Calculated properties

We ran DFT (r2SCAN) on FeCoZn (I4mm) and found that its convex hull distance ΔE_hull is 118 meV per atom, its cohesive energy Ec is 3.66 eV per atom, its total density of states (TDOS) at EF is 0.72 per eV per atom, its unenhanced Sommerfeld coefficient γ is 5.07 mJ/(mol K²) and its density is 8.25 g/cm3.